Q: What does r²SCAN give for ZrAlCN in P3m1?
A: The total spin moment per formula unit is 0.00 μB.

Q: What does GGA-PBEsol give for Hf3Fe6H8 in I41/a?
A: The total spin moment per formula unit is 0.00 μB.

Q: What does HSE06+D3 give for orthorhombic Cd$_{5}$Zn(SH)S$_{5}$Cl in Cmc2$_{1}$, #36?
A: The total spin moment per formula unit is 0.00 μB.

Q: What does r2SCAN+U give for K3CoF6 in C2/m (remark: the magnetic order is undecided)?
A: The total spin moment per formula unit is 0.00 μB.

Task: estimate the r²SCAN result for Na2WMoO6 in Fm-3m (remark: the magnetic order is undecided).
Answer: total spin moment per formula unit 0.42 μB

Q: What does HSE06 give for orthorhombic Pt$_{3}$Ir$_{2}$PdNi$_{6}$ in Pmm2, #25 (remark: doubtful: the cell isn't fully relaxed; another spin order may be lower)?
A: The total spin moment per formula unit is 8.62 μB.

Task: estimate the r²SCAN result for tetragonal MnCo$_{5}$Al$_{2}$ in I4/mmm, #139.
Answer: total spin moment per formula unit 10.21 μB

Q: What does r2SCAN+rVV10 give for Na2Li3Hg3 in P63/mcm?
A: The total spin moment per formula unit is 0.00 μB.

Q: What does r2SCAN+rVV10 give for SrBi2Se4 in R-3m?
A: The total spin moment per formula unit is 0.00 μB.

Q: What does GGA-PBE give for hexagonal ScNiP in P6$_{3}$/mmc, #194?
A: The total spin moment per formula unit is 0.00 μB.

Task: estimate the r2SCAN+rVV10 result for monoclinic Y$_{2}$Zn$_{2}$Se$_{5}$ in C2/m, #12.
Answer: total spin moment per formula unit 0.00 μB

Task: estimate the DD-r2SCANH result for KCrS2O8 in P-3.
Answer: total spin moment per formula unit 3.0 μB

Q: What does GGA-PBEsol give for CoNi12Au3 in P4/mmm (remark: another spin order may be lower)?
A: The total spin moment per formula unit is 8.42 μB.

Task: estimate the HSE06 result for monoclinic Fe$_{2}$Rh$_{3}$Pt$_{2}$ in C2/m, #12 (remark: not the ground state).
Answer: total spin moment per formula unit 10.93 μB

Q: What does r2SCAN+D3 give for trigonal SbAsBr$_{6}$ in P31c, #159?
A: The total spin moment per formula unit is 0.00 μB.

Task: estimate the r2SCAN+U result for LiFe(SeO3)2 in I-42d.
Answer: total spin moment per formula unit 0.00 μB

Task: estimate the r²SCAN result for Hf3Zr9O23 in P1.
Answer: total spin moment per formula unit 0.00 μB

Task: estimate the r²SCAN result for OsSi in Pm-3m.
Answer: total spin moment per formula unit 0.00 μB

Q: What does r²SCAN give for orthorhombic NbCoP in Pnma, #62?
A: The total spin moment per formula unit is 0.76 μB.

Task: estimate the r²SCAN result for orthorhombic Mg$_{2}$Cu in Fddd, #70.
Answer: total spin moment per formula unit 0.00 μB

Q: What does r²SCAN give for EuAl3(BO3)4 in C2?
A: The total spin moment per formula unit is 6.0 μB.

Task: estimate the r²SCAN result for monoclinic Mn$_{2}$TaSe$_{6}$ in C2/m, #12.
Answer: total spin moment per formula unit 6.95 μB

Q: What does RPBE give for C14 ScMn$_{2}$ in P6$_{3}$/mmc, #194?
A: The total spin moment per formula unit is 0.22 μB.

Q: What does GGA-PBEsol give for hexagonal MgNi$_{3}$ in P6$_{3}$/mmc, #194 (remark: another spin order may be lower)?
A: The total spin moment per formula unit is 1.12 μB.